Calculated properties

Within r2SCAN+rVV10, Sb3 Se6 Y1 (space group P2$_1$/m) is found to have a mean atoms-in-molecules (AIM) charge on Y of 1.94 e, a mean atoms-in-molecules (AIM) charge on Sb of 1.01 e and a mean atoms-in-molecules (AIM) charge on Se of -0.83 e.